HSE06 gives FeSi2 (#64) (under biaxial strain of -1% in the (010) plane) a d_max from Fe to its first coordination shell of 2.391 Å and an out-of-plane strain ε⊥ for the (010) orientation of 0.537 %.
r2SCAN gives Co2Fe3 (C2/m) (-2.4% biaxial strain in the (001) plane) a d_max from Fe to its first coordination shell of 2.500 Å and an out-of-plane strain ε⊥ for the (001) orientation of 1.720 %.